DFT results

When monoclinic BiS₄Tl₅ in C2/m, No. 12 is calculated with HSE06 hybrid DFT, the calculated bandgap is 0.84 eV. When orthorhombic AuF₁₁Pd₂ in Ibam, No. 72 is calculated with r2SCAN+rVV10 (remark: elastically unstable), the elastic stiffness constant C44 is -3.0 GPa, the elastic stiffness constant C55 is 8.3 GPa and the elastic stiffness constant C66 is 18.3 GPa. We ran r2SCAN meta-GGA on the (011̄1) face of trigonal CoNi₂ in P3̄m1, No. 164 and found that its surface energy σ is 2.21 J/m². We ran r2SCAN meta-GGA on SrBiO3 in P21/c and found that its median ħω of optical transitions is 4.171 eV. We ran r2SCAN meta-GGA on trigonal O₆SrTeTi in P312, No. 149 (at 600 K) and found that its 50% thermal conductivity accumulation frequency is 68 1/cm and its 90% thermal conductivity accumulation frequency is 193 1/cm. When a F_Te center in tetragonal BeCd₃Te₄ in I4̄2m, No. 121 (in the growth that favours it most) is calculated with r2SCAN+rVV10 with HSE06 band edges, the energy of formation for net charge +1 with the electron chemical potential at the VBM is 1.29 eV, the energy of formation for net charge 0 with the electron chemical potential at the VBM is 2.70 eV, the energy of formation for net charge -1 with the electron chemical potential at the VBM is 3.24 eV, the energy of formation for net charge -2 with the electron chemical potential at the VBM is 5.54 eV and the energy of formation for net charge -3 with the electron chemical potential at the VBM is 8.13 eV. We ran r2SCAN+rVV10 on triclinic FSe in P1, No. 1 and found that its elastic stiffness constant C24 is 3.3 GPa, its elastic stiffness constant C25 is -1.6 GPa, its elastic stiffness constant C26 is -2.6 GPa, its elastic stiffness constant C34 is 0.0 GPa, its elastic stiffness constant C35 is 0.8 GPa and its elastic stiffness constant C36 is 1.5 GPa. When TlSrFe2Br8 in P1 is calculated with r2SCAN+U+rVV10, the 6s-projected electron count per Tl site in the occupied bands is 2.0, the Tl 6s-band center vs. VBM (occupied states) is -4.04 eV, the 6p-projected electron count per Tl site in the occupied bands is 0.8, the 3d-projected electron count per Fe site in the occupied bands is 6.1, the Fe 3d-band center vs. VBM (occupied states) is -5.02 eV and the 4p-projected electron count per Br site in the occupied bands is 5.5.